Calculated properties

Task: estimate the the RPA on the volume (on r²SCAN's orbitals) result for ThFeAl (Imma).
Answer: RPA equilibrium volume 19.72 Å^3/atom

Task: estimate the the RPA on the volume (on r²SCAN's orbitals) result for ScVCoB6 (Pmma).
Answer: RPA equilibrium volume 8.36 Å^3/atom